* tetragonal Ga₂In₃ (P4/mbm, no. 127): r2SCAN cohesive energy 2.51 eV/atom, states at Fermi level 0.42 per eV per atom, unenhanced Sommerfeld coefficient 4.95 mJ/(mol K²), density 6.88 g/cm³